First-principles data

With r2SCAN meta-GGA, we obtain for Ge(110) with an YSb overlayer an interface energy of 0.73 J/m².
Calculations on tetragonal Ag1 Au6 V1 (P4/mmm) with r2SCAN meta-GGA yield a plasma frequency of 2.84 eV, a rms Fermi velocity of 2.85 ×10⁵ m/s, a resistivity times mean free path of 18.8 ×10⁻¹⁶ Ω m², a lowest plasma frequency of 2.11 eV, a highest plasma frequency of 3.14 eV and a resistivity times mean free path along best axis of 15.2 ×10⁻¹⁶ Ω m².
Calculations on monoclinic Be2 Ge1 O4 (P2_1/c) with r2SCAN meta-GGA yield a share of the positive part of the expansion at 300 K that modes with a negative Grüneisen parameter cancel, by r2SCAN of 1 % and a mean linear thermal expansion at 300 K in the full quasi-harmonic approximation by r2SCAN of 4.5 10⁻⁶/K.
Calculations on a (101)-oriented surface of monoclinic Cd1 Mg2 Se3 (Cc) with r2SCAN meta-GGA yield a surface energy of 0.48 J/m².
Calculations on monoclinic H1 O3 P1 Sn1 (Cc) (T/K = 300) with r²SCAN+rVV10 yield a median speed (heat carriers along the worst direction) of 1.2 km/s and a median lifetime (heat carriers along the worst direction) of 10 ps.
Calculations on a (110)-oriented surface of cubic ordered Ba0.5Ca0.5Au (Fm-3m) (slab thickness = 5.3 Å) with MS0 (remark: doubtful) yield a work function of 2.11 eV.
Calculations on Fe3AuN (Pm-3m) with r2SCAN meta-GGA yield a unscreened plasma energy of free electrons of 3.36 eV, a lowest plasmon of 10.75 eV, a sunlight absorbed by an opaque piece of 47 %, a daylight through a 10 nm film of 27 % and a mean interband ε2 from 800 to 2500 nm of 29.
With r2SCAN meta-GGA, we obtain for monoclinic F1 Ho1 Mo1 O4 (P2_1/c) (T/K = 600) a frequency below which heat is carried (50%) of 45 cm-1 and a frequency below which heat is carried (90%) of 762 cm-1.
With r2SCAN meta-GGA, we obtain for pyrochlore Ca2Sb2O7 (T/K = 300) a frequency below which heat is carried in 100 nm grains (50%) of 109 cm-1 and a frequency below which heat is carried in 100 nm grains (90%) of 292 cm-1.
With HSE06 hybrid DFT, we obtain for tetragonal Ce2 N4 W1 (I4/mmm) a theoretical band gap of 0.20 eV.
Calculations on hexagonal Hg2 I1 Na1 O2 (P6_222) with r2SCAN meta-GGA yield a band gap's slope at 300 K (by thermal expansion) of -0.05 meV/K, a band gap's zero point shift (by thermal expansion) of -6 meV and a band gap's shift at 300 K (by thermal expansion) of -17 meV.
With r²SCAN+U, we obtain for orthorhombic F7 Li3 Ni2 (Cmc2_1) a nearest neighbours (Li–F) of 1.90 Å and a nearest neighbours (Ni–F) of 1.98 Å.
Calculations on rhombohedral Ni1 O6 Sb2 Sr1 (R3) with r2SCAN meta-GGA yield a theoretical band gap of 2.62 eV.
With HSE06 hybrid DFT, we obtain for tetragonal Ge1 O6 Te1 Zn1 (P4_2nm) a theoretical least direct gap of 2.72 eV.
With r²SCAN+rVV10, we obtain for graphene covered by SrF2(111) (remark: an idealized interface; this method failed its lab check) an inverse interface capacitance with frozen ions of 9.7 m²/F and an added equivalent oxide thickness with frozen ions of 3.4 Å.
Calculations on tetragonal Ir1 K3 O4 (I4/mmm) with HSE06 hybrid DFT yield a theoretical least direct gap of 1.57 eV.